Formula, Symmetry, System, Functional, Result
BiI3 (bismuth triiodide), P-31m, temp. 300 K, r2SCAN+rVV10, lattice thermal conductivity κ_L in the a direction 0.59 W/m·K; lattice thermal conductivity along the b axis 0.59 W/m·K; κ_L along c 0.42 W/m·K
C16H6O10Ti2, I4122, temp. 300 K, r2SCAN+rVV10, lattice component of thermal conductivity (κ_l) 1.1 W/m·K; lattice thermal conductivity κ_pure of isotopically pure material 1.1 W/m·K; constant-volume volumetric heat capacity ρc_v 0.93 MJ/(m³ K)
rubidium terbium sulfide (RbTbS2), R-3m, temp. 600 K, r2SCAN+rVV10, lattice component of thermal conductivity (κ_l) 2.1 W/m·K; lattice thermal conductivity κ_pure of isotopically pure material 2.1 W/m·K; κ_L at 100 nm grain size 1.7 W/m·K; lattice component of thermal diffusivity 1.4 mm²/s; constant-volume volumetric heat capacity ρc_v 1.50 MJ/(m³ K); specific-heat-weighted anharmonic phonon linewidth in percent of frequency 3.8
lanthanum aluminum vanadium sulfide (La3AlVS7), P63, temp. 300 K, r2SCAN, lattice component of thermal conductivity (κ_l) 2.2 W/m·K; lattice thermal conductivity κ_pure of isotopically pure material 2.3 W/m·K; κ_L at 100 nm grain size 1.5 W/m·K; lattice component of thermal diffusivity 1.4 mm²/s; constant-volume volumetric heat capacity ρc_v 1.64 MJ/(m³ K); specific-heat-weighted anharmonic phonon linewidth in percent of frequency 1.4
Ge2S5, P-1, temp. 300 K, r2SCAN+rVV10, lattice component of thermal conductivity (κ_l) 0.90 W/m·K; lattice thermal conductivity κ_pure of isotopically pure material 0.91 W/m·K; κ_L at 100 nm grain size 0.71 W/m·K; lattice component of thermal diffusivity 0.62 mm²/s; constant-volume volumetric heat capacity ρc_v 1.45 MJ/(m³ K); specific-heat-weighted anharmonic phonon linewidth in percent of frequency 1.7
La2Mo3O12 (lanthanum(III) molybdate), C2/c, temp. 600 K, r2SCAN, lattice component of thermal conductivity (κ_l) 1.1 W/m·K; lattice thermal conductivity κ_pure of isotopically pure material 1.1 W/m·K; κ_L at 100 nm grain size 1.0 W/m·K; lattice component of thermal diffusivity 0.42 mm²/s; constant-volume volumetric heat capacity ρc_v 2.49 MJ/(m³ K); specific-heat-weighted anharmonic phonon linewidth in percent of frequency 7.3
palladium vanadium sulfide (Pd3V2S8), P-3m1, temp. 300 K, r2SCAN+rVV10, lattice component of thermal conductivity (κ_l) 2.6 W/m·K; lattice thermal conductivity κ_pure of isotopically pure material 2.6 W/m·K; κ_L at 100 nm grain size 1.7 W/m·K; lattice component of thermal diffusivity 1.6 mm²/s; constant-volume volumetric heat capacity ρc_v 1.63 MJ/(m³ K); specific-heat-weighted anharmonic phonon linewidth in percent of frequency 0.89
cesium gadolinium molybdenum oxide (CsGdMo2O8), P2/c, temp. 300 K, r2SCAN, lattice component of thermal conductivity (κ_l) 1.1 W/m·K; lattice thermal conductivity κ_pure of isotopically pure material 1.1 W/m·K; κ_L at 100 nm grain size 1.0 W/m·K; lattice component of thermal diffusivity 0.56 mm²/s; constant-volume volumetric heat capacity ρc_v 1.92 MJ/(m³ K); specific-heat-weighted anharmonic phonon linewidth in percent of frequency 3.6